Simulation summary

[r²SCAN] trigonal TiZr₆Bi [No. 143]: cell volume V (Z = 3) = 541.4 Å³, volume per atom = 22.56 Å³
[LDA] orthorhombic PbGaAlTe₄ [No. 23]: conventional cell volume (14 atoms) = 426.8 Å³
[GGA-PBEsol] Ta2V2AlSn [C2/m]: volume of the unit cell (Z = 2) = 192.7 Å³
[PBE+U] orthorhombic KMn₂F₅ [No. 74]: volume of the conventional unit cell = 546.2 Å³, number of atoms in the cell = 32, volume per atom = 17.07 Å³
[r²SCAN] monoclinic Zr₆ScGa₂N₃ [No. 12]: unit cell volume = 401.4 Å³, number of formula units Z = 2, volume per atom = 16.72 Å³
[r2SCAN+rVV10] Mg18GeSe6S13 [R3]: cell volume V (hexagonal axes) = 2108 Å³, number of formula units Z = 3
[HSE] rhombohedral Sc₆WO₁₂ [No. 148]: conventional cell volume (hexagonal axes, Z = 3) = 643.5 Å³
[r²SCAN] La4Ti3O12 [R-3]: unit cell volume (hexagonal axes, Z = 3) = 702.2 Å³
[PBE0] monoclinic SrCa₂WO₆ [No. 7]: unit cell volume (20 atoms) = 267.2 Å³, volume per atom = 13.36 Å³
[HSE] monoclinic Na₂ZnGe₂S₆ [No. 9] (remark: it relaxed far from the starting structure): cell volume = 1062 Å³, number of formula units Z = 4, volume per atom = 24.13 Å³
[r²SCAN] orthorhombic Hf₂WO₆ [No. 65]: volume of the conventional unit cell (36 atoms) = 438.5 Å³
[r2SCAN+SOC] Nb3Zn2 [I4/mmm]: volume of the conventional unit cell (Z = 2) = 167.6 Å³, volume per atom = 16.76 Å³